Simulation summary

Task: estimate the r2SCAN result for orthorhombic Pd2Sc3Y (space group Pmc21, orthorhombic).
Answer: interband ε2 (0.5 eV) 65, interband ε2 (0.75 eV) 33, interband ε2 (1 eV) 23, interband ε2 (1.25 eV) 22, interband ε2 (1.5 eV) 23 and interband ε2 (2 eV) 14

Task: estimate the PBEsol result for monoclinic In2N6Sc3Y (space group P2/m, monoclinic) (remark: doubtful).
Answer: mean electronic relative permittivity 10.25 and long-wavelength refractive index (mean over directions) 3.202

Q: What does r²SCAN+U give for monoclinic AgNiO6Pd2 (space group C2/m, monoclinic) (at T = 600 K)?
A: The median speed (heat carriers along the best direction) is 2.8 km/s and the median lifetime (heat carriers along the best direction) is 1.3 ps.

Task: estimate the r2SCAN result for tetragonal Ga2MgPd2 (space group P4/mbm, tetragonal).
Answer: unscreened plasma energy of free electrons 5.10 eV, least unscreened plasma energy over polarisations 4.75 eV, lowest plasmon 12.06 eV, plasmonic quality −ε1/ε2 at 633 nm 0.23, sunlight absorbed by an opaque piece 37 % and daylight through a 10 nm film 18 %